DFT results

At the r2SCAN+U level, F8KMoSn2 (P-1) shows a conduction-band density-of-states effective mass of 0.90 m0, an effective density of states in the conduction band at 300 K of 2.1e+19 cm⁻³, a splitting between the lowest CB and the next like-spin CB of 1.20 eV, an absolute energy difference between the majority- and minority-spin conduction band edges of 0.05 eV, a m_h of 2.0 m0 and a hole density-of-states effective mass of 1.8 m0.
At the r2SCAN+U level, FeNb2O6 (P4_2/mnm) shows a conduction-band density-of-states effective mass of 2.2 m0, an effective density of states in the conduction band at 300 K of 8.4e+19 cm⁻³, a splitting between the lowest CB and the next like-spin CB of 0.05 eV, a m_h of 25 m0, a hole density-of-states effective mass of 26 m0 and an effective density of states in the valence band at 300 K of 3.3e+21 cm⁻³.
According to r²SCAN, GdLaO8V2 (I-4m2) has a conduction-band density-of-states effective mass of 0.80 m0, an effective density of states in the conduction band at 300 K of 1.8e+19 cm⁻³, a splitting between the lowest CB and the next like-spin CB of 0.63 eV, an absolute energy difference between the majority- and minority-spin conduction band edges of 0.07 eV, a m_h of 2.8 m0 and a hole density-of-states effective mass of 9.5 m0.
At the r2SCAN+U+rVV10 level, Cs2KMoBr6 (Fm-3m) shows a conduction-band density-of-states effective mass of 1.3 m0, an effective density of states in the conduction band at 300 K of 3.8e+19 cm⁻³, a splitting between the lowest CB and the next like-spin CB of 0.14 eV, a m_h of 2.8 m0, a hole density-of-states effective mass of 3.5 m0 and an effective density of states in the valence band at 300 K of 1.7e+20 cm⁻³.